DFT results

Formula & Space group & Method & Remark & Result \\
\hline
Y3AsTe3 & P21/m & r2SCAN+rVV10 & - & volume of the unit cell 437.6 Å³; number of formula units Z 2 \\
KFeF4 & Cmcm & r²SCAN & - & volume of the unit cell (Z = 4) 364.6 Å³; volume per atom 15.19 Å³ \\
Ba-Ca-Au compound BaCaAu$_2$ & P4/mmm & LAK & - & volume of the unit cell 118.5 Å³; number of formula units Z 1 \\
Na$_2$O$_3$P & C2/m & r²SCAN & - & volume of the unit cell 312.7 Å³; number of formula units Z 4 \\
uranium metal & Cmcm & r²SCAN & - & volume of the unit cell (4 atoms) 78.40 Å³; volume per atom 19.60 Å³ \\
manganese cobalt silicide (Mn$_3$Co$_4$Si) & I4/mmm & r²SCAN & - & volume of the unit cell 178.7 Å³; number of atoms in the cell 16 \\
sodium tantalum niobium oxide (Na$_2$TaNbO$_6$) & Fm$\bar{3}$m & revTPSS & - & volume of the unit cell 499.2 Å³; number of formula units Z 4 \\
lanthanum indium telluride (LaIn$_3$Te$_4$) & Pm$\bar{3}$m & r2SCAN+rVV10 & - & volume of the unit cell (Z = 1) 260.5 Å³ \\
In2GaAlSb2As2 & Cm & PET-OMat-S+D3(BJ) (machine-learned potential) & - & volume of the unit cell 457.4 Å³; number of formula units Z 2; volume per atom 28.58 Å³ \\
TlGaTi4O10 & I4/m & r²SCAN & - & volume of the unit cell 1536 Å³; number of formula units Z 8 \\
BaCdC2O6 & R-3m & PBEsol+D3(BJ) & - & volume of the unit cell (hexagonal axes, Z = 3) 399.2 Å³ \\
HfSiC2 & P3m1 & PBE & - & volume of the unit cell (Z = 3) 158.9 Å³ \\
BInSb$_2$ & R3m & HSE06 & - & volume of the unit cell (hexagonal axes) 587.8 Å³; number of formula units Z 6 \\
thorium tantalum nitride (ThTaN$_3$) & Pmn2$_1$ & PBEsol & - & volume of the unit cell (20 atoms) 257.8 Å³ \\
Eu-Mg compound EuMg$_5$ & Cmmm & HSE06 & not the ground state & volume of the unit cell 315.4 Å³; number of atoms in the cell 12 \\
FLaTe & P6$_3$/mmc & PET-MAD-S 1.6 (machine-learned potential) & - & volume of the unit cell 144.9 Å³; number of formula units Z 2 \\
tin(IV) selenide & R3m & r2SCAN+D3(BJ) & - & volume of the unit cell (hexagonal axes, 9 atoms) 224.9 Å³; volume per atom 24.99 Å³ \\
tin zinc oxide (Sn$_2$ZnO$_3$) & P2$_1$/m & PBE+D3(BJ) & - & volume of the unit cell 207.9 Å³; number of formula units Z 2; volume per atom 17.33 Å³ \\
lead niobium oxide (PbNbO$_3$) & Pm$\bar{3}$m & MACE-MPA-0 (machine-learned potential) & - & volume of the unit cell (Z = 1) 69.76 Å³ \\
Ba3Sr3Sb4As2 & P-62m & r2SCAN+rVV10 & - & volume of the unit cell (12 atoms) 449.4 Å³ \\
magnesium telluride & R$\bar{3}$m & r2SCAN+D3(BJ) & - & volume of the unit cell (hexagonal axes) 394.4 Å³; number of atoms in the cell 12; volume per atom 32.87 Å³ \\
zinc indium selenide & I$\bar{4}$ & r²SCAN & - & volume of the unit cell (Z = 2) 384.5 Å³; volume per atom 27.46 Å³ \\
lithium yttrium gallium silicide (LiY$_4$GaSi$_2$) & I4/mcm & r²SCAN & - & volume of the unit cell 758.4 Å³; number of atoms in the cell 32 \\
barium indium aluminum fluoride (BaInAlF$_6$) & P3m1 & r²SCAN & - & volume of the unit cell (Z = 1) 130.5 Å³ \\